First-principles data

Formula	Space group	Method	Wavelength (dip in reflectance) [nm]	Reflectance (dip in reflectance) [%]
cubic Ba4O3F	Pm-3m	r2SCAN	560	0.0
cubic AgMn4S8	F-43m	r2SCAN	540	34
rhombohedral ThSc2	R-3m	r2SCAN	660	63
cubic Ho4Ir7Ge6	Im-3m	r2SCAN	400	47
rhombohedral Li6AuSn	R-3m	r2SCAN	400	28
tetragonal YCu2Zn4	I4/mmm	r2SCAN	520	51
YCo2Al	Pmma	r2SCAN	530	52
LaMgAu4Al2	R-3m	r2SCAN	450	54
rhombohedral AgAuBi6	R-3	r2SCAN+rVV10	470	72
tetragonal La4Al3O10	I4/mmm	r2SCAN	570	10
SrPdAgSb2	I-4m2	r2SCAN+rVV10	510	40
hexagonal LaAg3Al2	P6/mmm	r2SCAN	460	42
rhombohedral Y4TeS2	R-3m	r2SCAN+rVV10	430	25
tetragonal Sr2Pd3CuAl4	P-4m2	r2SCAN	650	71
cubic MgAg2Cd	Fm-3m	r2SCAN	580	43
cubic Sr3CaAu4	Im-3m	r2SCAN	480	20